Simulation summary

A N substitutional on O in triclinic Pb2B2O5 (P1) (1a site at x = 0.3, y = 0.27, z = 0.84, growth conditions giving the lowest defect formation energy) was studied in r²SCAN with HSE06 band edges, where its formation energy with the Fermi level at midgap equals 2.64 eV. triclinic C9H11BrN2O3 (P-1) was studied in r²SCAN+rVV10 shifted to the HSE06 gap, where its principal refractive index at 589 nm (28° from b) equals 1.57, its refractive index at 589 nm for light polarized at 47° to a equals 1.80 and its principal refractive index at 589 nm (axis inclined 10° to c) equals 1.92. Within r²SCAN, tetragonal ZrPd5In4 (P4/mmm) is found to have an atomic volume of 17.8 Å^3/atom. tetragonal Co3TlAl2 (P4/mmm) was studied in HSE, where its lowest zone-centre optic mode frequency (negative when imaginary) equals 76.21 cm⁻¹. Within optB88-vdW, hexagonal Zr3In3Al2 (P-62m) is found to have a mean density of states in a window of roughly ±0.2 eV centred on EF of 0.607 states/eV per atom. Within r²SCAN+rVV10, orthorhombic Sr6PS4 (Cmcm) is found to have an atomic volume of 29.0 Å^3/atom. Within r²SCAN+rVV10, trigonal NaScSnCl6 (P-31c) is found to have a theoretical band gap of 2.70 eV. Within HSE, cubic K3SeO4H (P-43m) is found to have a theoretical band gap of 4.09 eV. Within r²SCAN with HSE06 band edges, a Cd monovacancy in tetragonal cadmium diphosphide (under the most favorable growth conditions for the defect) (remark: further charges may be stable) is found to have a defect formation energy at the valence band maximum (q = 0) of 2.73 eV, a defect formation energy at the valence band maximum (q = -1) of 3.00 eV and a defect formation energy at the valence band maximum (q = -2) of 3.84 eV. Within r²SCAN, trigonal ScCuBeP2 (P3m1) is found to have a mean Bader atomic volume of scandium of 10.5 Å^3, a mean Bader atomic volume of copper of 12.5 Å^3, a mean Bader atomic volume of beryllium of 2.4 Å^3 and a mean Bader atomic volume of phosphorus of 24.6 Å^3. Within r²SCAN, Y3Mg3IrCuAu (P-6) is found to have a bulk modulus K of 75 GPa. Within r²SCAN, a random alloy of Cu2Hg0.75Mn0.25SnS4 (I-42m) is found to have an average mercury–sulfur nearest-neighbour (NN) separation of 2.56 Å and an average manganese–sulfur nearest-neighbour (NN) separation of 2.43 Å. tau-manganese aluminum was studied in r²SCAN, where its atomic volume equals 13.9 Å^3/atom. MgNi2F6 (P42/mnm) (temperature: 300, grain: 20) was studied in Boltzmann equation in the hybrid HSE06 (remark: without scattering by spins), where its mean phonon thermal conductivity at 300 K from Boltzmann transport with the HSE06 hybrid functional equals 12.86 W m-1 K-1, its lattice thermal conductivity along the least conductive direction at 300 K (BTE, HSE06) equals 11.48 W m-1 K-1, its HSE06 Boltzmann-transport lattice thermal conductivity anisotropy (highest/lowest direction) at 300 K equals 1.36 and its orientation-averaged phonon thermal conductivity at 300 K for a crystallite size of 20 nm, calculated with the HSE06 hybrid functional equals 5.88 W m-1 K-1. tetragonal Be2SnSiAs4 (I-4) (ε_biax = +1.6% in the (110) plane) was studied in HSE, where its theoretical band gap equals 1.21 eV. Within r²SCAN, a neutral Ga interstitial in Sr2Au3Ga6 (P31m) (33-atom cell) is found to have a mean density of states in a window of roughly ±0.4 eV centred on EF of 0.360 states/eV per atom. Within r²SCAN, TiPt5Zn2 (I4/mmm) is found to have a 450 nm reflectance of 60 %, a 550 nm reflectance of 62 %, a 633 nm reflectance of 65 % and a 650 nm reflectance of 65 %. Within HSE06 + SOC, positive charge carriers (holes) in monoclinic CaHfGe2O7 (C2) is found to have a Seebeck coefficient at 600 K and a carrier concentration of 1e+18 cm⁻³ of 767 μV/K, a Seebeck coefficient at 600 K and a carrier concentration of 1e+19 cm⁻³ of 569 μV/K, a Seebeck coefficient at 600 K and a carrier concentration of 1e+20 cm⁻³ of 372 μV/K and a Seebeck coefficient at 600 K and a carrier concentration of 1e+21 cm⁻³ of 183 μV/K. Within r²SCAN+U shifted to the HSE06 gap, monoclinic NaMoO(PO4) (C2/c) is found to have a direct absorption edge (α = 10 μm⁻¹) of 0.84 eV and a maximum theoretical PV efficiency for a 0.5-micrometer-thick absorber (direct absorption only) of 24.1 %. Within r²SCAN+rVV10, monoclinic La6PSe3S2 (C2/m) is found to have an occupied Se 4p band centre relative to EF of -4.25 eV, a S 3p electron count per atom (filled states) of 4.5 and an occupied S 3p band centre relative to EF of -4.71 eV. a cubic RbF(100)/perovskite CaSnO3(010) junction was studied in r²SCAN+rVV10, where its work of separation W_sep equals 1.51 J m-2, its shortest nearest-neighbor distance across the interface equals 2.19 Å and its interfacial dipole equals -2.96 eV. orthorhombic Ca2LaZn4 (Immm) was studied in r²SCAN, where its 400–700 nm absorption cross section per volume of a sphere in water in the small-particle limit equals 35 μm²/μm³ and its 700–1350 nm absorption cross section per volume of a sphere in water in the small-particle limit equals 4.7 μm²/μm³. Within r²SCAN, monoclinic NiIrGa (C2/m) is found to have a magnetization of 0.18 T and a DOS spin polarization at EF of -23 %. Within r²SCAN, rhombohedral Mn2GaCr3S8 (R-3m) is found to have a root-mean-square displacement of sulfur along the c axis at 298 K of 0.082 Å and a r.m.s. amplitude of thermal vibration of S transverse to the c-axis at T = 298 K of 0.083 Å.